DFT results

We ran r²SCAN+rVV10 on a neutral Ni vacancy in Na2NiVF7 (Imma) (44-atom cell, from the pure elements) (remark: not the ground state; doubtful: it includes the strain energy of another functional's geometry) and found that its formation energy is 2.25 eV.
We ran r2SCAN on Ta$_3$WCo$_2$ (Fmm2) (-0.75% biaxial strain in the (001) plane) and found that its lowest optical phonon at the zone centre (negative if imaginary) is 91.49 cm⁻¹.
We ran r2SCAN on Ti2TaW6 (C2/m) and found that its states at the Fermi level per eV per atom of its element (Ti 3d) is 1.28, its states at the Fermi level per eV per atom of its element (Ta 5d) is 0.86 and its states at the Fermi level per eV per atom of its element (W 5d) is 0.51.
Experiment gives ZrO2 (P42/nmc) a thermal conductivity of 2.5 W/(m K) (tetragonal, ceramic, 293 K, Y2O3-stabilised (Y-TZP)) and a thermal conductivity of 2.3 W/(m K) (TZP ceramic). We ran Boltzmann equation in PET-MAD, on a structure that the potential relaxed and DFT didn't on zirconia (P4$_2$/nmc) (temperature: 300, grain: 20) and found that its share of the lattice thermal conductivity that is tunnelling between modes at 300 K by the Boltzmann equation in a learned potential is 12.20 %, its share of the heat-carrying phonons' scattering that is by four-phonon collisions at 300 K by the Boltzmann equation in a learned potential is 11.2 %, its free path beyond which half of the heat is carried at 300 K by the Boltzmann equation in a learned potential is 2.2 nm, its lattice thermal conductivity along a at 300 K by the Boltzmann equation in a learned potential is 4.94 W/(m K), its lattice thermal conductivity along b at 300 K by the Boltzmann equation in a learned potential is 4.94 W/(m K) and its lattice thermal conductivity along c at 300 K by the Boltzmann equation in a learned potential is 3.80 W/(m K).
We ran r²SCAN with HSE06 band edges on N on O's site in Mg3ZnO4 (Pm-3m) (site 3d at 0.5 0 0) and found that its emission width at 300 K (electron capture at charge 0) is 0.62 eV.
We ran HSE06 + spin-orbit coupling on the junction between GaSb$_{0.875}$P$_{0.125}$ and CdSe$_{0.375}$S$_{0.625}$ on a (110) InP substrate and found that its hole barrier from the first layer into the second is 1.806 eV, its calculated first layer's gap is 0.630 eV and its calculated second layer's gap is 1.755 eV.
We ran EAM (force field) on Mo$_4$WAl (C2/m) and found that its transverse speed of sound in a polycrystal is 3.066 km/s and its elastic Debye temperature is 405.1 K.
When Y$_3$SbTe$_2$ (P-3m1) is calculated with r²SCAN+rVV10, the permittivity at 633 nm (ε1) is 4.2 and the permittivity at 633 nm (ε2) is 3.6.